First-principles data

According to LDA, trigonal SrAg2S2 (space group P-3m1) has a lowest q = 0 optical phonon frequency ν_opt (minus sign if imaginary) of 66.48 cm-1. At the r²SCAN level, Suzuki phase Li6MgF8 shows an E_f of -3.26 eV per atom.